{"formula": "Sr2TiOsO6", "sg": "Fm-3m", "case": "F_O, 1 in 18", "xc": "BEEF-vdW", "DOS within ~0.4 eV of EF [states/eV per atom]": 0.450}
{"formula": "iron orthotitanate (Fe2TiO4)", "sg": "P21", "xc": "r²SCAN+U shifted to the HSE06 gap", "zero-frequency electronic refractive index": 2.30, "ε∞": 5.28, "refractive index at 589 nm": 2.47, "static electronic birefringence": 0.053, "589 nm birefringence": 0.064, "threshold energy for direct absorption of 1 per micrometer [eV]": 2.30}